Al1 Pd2 Sb1 Ti2 [I-42d], carbon on the antimony site (CSb) | DD-RSH-CAM | transition level ε(+1/0) measured down from the CBM 0.56 eV | transition level ε(0/-1) measured from the VBM 0.38 eV | transition level ε(0/-1) measured down from the CBM 0.25 eV